- bismuth(I) iodide (F-43m): PET-OMat-S (machine-learned potential) (remark: doubtful: it includes the strain energy of another functional's geometry) ΔE (vs. C2/m phase) 859.0 meV atom⁻¹